Crystal  Space group  System  Functional  Remark  Result
hexagonal TaCN3  #176  -  PET-MAD, harmonic, on a structure that the potential relaxed and DFT didn't  -  upper-to-lower edge frequency ratio of the lowest phonon band gap (machine-learning potential, 1 if no gap) 1.05; zero-point energy from a machine-learned potential 111.5 meV/atom; MLIP vibrational entropy S_vib at 298 K 69.5 J/(mol K)
AlTiN2  P4/mmm  -  r²SCAN  -  convex hull distance ΔE_hull 267 meV/atom; atomisation energy per atom 5.98 eV atom⁻¹; density of states at the Fermi energy 0.25 per eV per atom; bare linear specific-heat coefficient γb 2.36 mJ/(mol K²); ρ 4.74 g cm⁻³
hexagonal NbSe (niobium selenide)  #187  at the lattice parameters of NbS  PBEsol+DMFT  -  linear specific heat coefficient γ 3.290 mJ/(mol K²)
a-Co63Ni23Hf14  -  -  r²SCAN  a learned potential made the glass; some cells are partly ordered  vibrational entropy at room temperature 3.86 k_B per atom; zero-point vibrational energy 33.7 meV/atom
pyrochlore Tb2Ru2O7  -  -  r²SCAN  -  S_vib(50 K) 15 J/(mol K); S_vib(100 K) 55 J/(mol K); S_vib(200 K) 142 J/(mol K); S_vib(298 K) 218 J/(mol K); S_vib(600 K) 384 J/(mol K); S_vib(1000 K) 518 J/(mol K)
rhombohedral Rb2Np3IrO12 (rubidium neptunium iridium oxide)  #166  -  r²SCAN  -  convex hull distance ΔE_hull 63 meV/atom; atomisation energy per atom 5.61 eV atom⁻¹; density of states at the Fermi energy 0.17 per eV per atom; bare linear specific-heat coefficient γb 7.0 mJ/(mol K²); ρ 6.72 g cm⁻³; energy of formation including the spin-orbit interaction -2.576 eV atom⁻¹
tetragonal LiNi2P2 (lithium nickel phosphide)  #139  -  r²SCAN  -  constant-volume heat capacity (Cv, 50 K) 16.0 J/(mol K); constant-volume heat capacity (Cv, 100 K) 53.5 J/(mol K); constant-volume heat capacity (Cv, 200 K) 95.0 J/(mol K); constant-volume heat capacity (Cv, 298 K) 109.5 J/(mol K); constant-volume heat capacity (Cv, 600 K) 120.5 J/(mol K); constant-volume heat capacity (Cv, 1000 K) 123.0 J/(mol K)
monoclinic RbCuTiTe2Se  #11  -  r2SCAN+rVV10  -  convex hull distance ΔE_hull 9 meV/atom; atomisation energy per atom 3.87 eV atom⁻¹; density of states at the Fermi energy 0.14 per eV per atom; bare linear specific-heat coefficient γb 2.04 mJ/(mol K²); ρ 5.44 g cm⁻³; energy of formation including the spin-orbit interaction -0.939 eV atom⁻¹